| compound | symmetry | system | method | result | observed |
|---|---|---|---|---|---|
| niobium(IV) telluride (NbTe2) | P6₃/mmc, No. 194 | - | r²SCAN+rVV10 | energy above the hull (EAH) 16 meV per atom; cohesive energy Ec 4.46 eV per atom; DOS(EF) 0.64 per eV per atom; γ_bare 4.56 mJ/(mol K²); crystal density 7.07 g/cm^3 | NbTe2 (C2/m): Sommerfeld coefficient = 3 mJ/(mol K²); NbTe2 (hexagonal): density = 7.6 g/cm³ (298 K) |
| GeAsTe | Pnna, No. 52 | - | r²SCAN+rVV10 | heat capacity at 50 K and constant volume 29.1 J/(mol K); heat capacity at 100 K and constant volume 51.0 J/(mol K); heat capacity at 200 K and constant volume 66.6 J/(mol K); heat capacity at 298 K and constant volume 70.8 J/(mol K); heat capacity at 600 K and constant volume 73.8 J/(mol K); heat capacity at 1000 K and constant volume 74.4 J/(mol K) | - |
| La5Pd2Al | I4/mcm | - | r²SCAN | energy above the hull (EAH) 34 meV per atom; cohesive energy Ec 4.45 eV per atom; DOS(EF) 0.62 per eV per atom; γ_bare 11.68 mJ/(mol K²); crystal density 6.68 g/cm^3 | - |
| IrNi₅ | C2/m, No. 12 | -0.8% uniaxial strain along [001] | PBEsol+DMFT | electronic specific-heat coefficient γ 42.354 mJ/(mol K²) | - |
| Ni₆RuCu | P4/mmm, No. 123 | - | r²SCAN | energy above the hull (EAH) 61 meV per atom; cohesive energy Ec 4.70 eV per atom; DOS(EF) 0.81 per eV per atom; γ_bare 15.36 mJ/(mol K²); crystal density 9.62 g/cm^3 | - |
| PtTe₅ | P2/m, No. 10 | - | r²SCAN+rVV10 | energy above the hull (EAH) 39 meV per atom; cohesive energy Ec 3.28 eV per atom; DOS(EF) 0.27 per eV per atom; γ_bare 3.78 mJ/(mol K²); crystal density 7.91 g/cm^3; energy of formation including the spin-orbit interaction -0.160 eV per atom | - |
| Sc₂Ti₂CSb₂ | I4/mmm, No. 139 | - | r²SCAN | energy above the hull (EAH) 52 meV per atom; cohesive energy Ec 5.23 eV per atom; DOS(EF) 0.55 per eV per atom; γ_bare 9.10 mJ/(mol K²); crystal density 5.58 g/cm^3; energy of formation including the spin-orbit interaction -0.925 eV per atom | - |
| Ba₃GaTiN₄ | C2/c, No. 15 | - | PET-MAD, harmonic, at constant volume, on a structure that the potential relaxed and DFT didn't | harmonic vibrational heat capacity at T = 298 K using a machine-learning force field (MLFF) 188.1 J/(mol K) | - |
| CdSiPAs | I2₁2₁2₁, No. 24 | - | r²SCAN | minimum optical phonon frequency ω_min at the Γ point (imaginary modes negative) 58.89 cm-1; isotropically averaged linear thermal expansion coefficient (TEC) at 300 K 5.185 10⁻⁶/K; Grüneisen parameter at 300 K 0.727; constant-pressure heat capacity at 300 K 88.28 J/(mol K); entropy at 298.15 K 118.84 J/(mol K) | - |
| Hf3Zn2Al4 | C2/m | - | r²SCAN | energy above the hull (EAH) 54 meV per atom; cohesive energy Ec 4.47 eV per atom; DOS(EF) 0.26 per eV per atom; γ_bare 5.49 mJ/(mol K²); crystal density 8.38 g/cm^3; energy of formation including the spin-orbit interaction -0.425 eV per atom | - |
| ordered PbGe₀.₅Si₃.₅ | Imm2, No. 44 | - | r²SCAN | minimum optical phonon frequency ω_min at the Γ point (imaginary modes negative) 36.26 cm-1; isotropically averaged linear thermal expansion coefficient (TEC) at 300 K 3.413 10⁻⁶/K; Grüneisen parameter at 300 K 0.492; constant-pressure heat capacity at 300 K 107.90 J/(mol K); entropy at 298.15 K 140.45 J/(mol K) | - |
| IrCoAl₂ | P4/mmm, No. 123 | on the lattice of IrCoGa2 | PBEsol+DMFT | electronic specific-heat coefficient γ 5.692 mJ/(mol K²) | - |
| Sc₂Rh₅Ge | Pbam, No. 55 | - | r²SCAN | energy above the hull (EAH) 0.0 meV per atom; cohesive energy Ec 5.74 eV per atom; DOS(EF) 0.57 per eV per atom; γ_bare 10.64 mJ/(mol K²); crystal density 9.51 g/cm^3 | - |
| Ru4Ga3B2 | P4/mmm | - | r²SCAN | energy above the hull (EAH) 66 meV per atom; cohesive energy Ec 5.44 eV per atom; DOS(EF) 0.26 per eV per atom; γ_bare 5.49 mJ/(mol K²); crystal density 9.88 g/cm^3 | - |
| MoFe₄Ni | F4̄3m, No. 216 | - | r²SCAN | energy above the hull (EAH) 235 meV per atom; cohesive energy Ec 4.64 eV per atom; DOS(EF) 0.79 per eV per atom; γ_bare 11.22 mJ/(mol K²); crystal density 8.67 g/cm^3 | - |
| Sc₃TiPd₄ | I4/mmm, No. 139 | - | r²SCAN | energy above the hull (EAH) 47 meV per atom; cohesive energy Ec 4.93 eV per atom; DOS(EF) 0.80 per eV per atom; γ_bare 15.12 mJ/(mol K²); crystal density 7.28 g/cm^3 | - |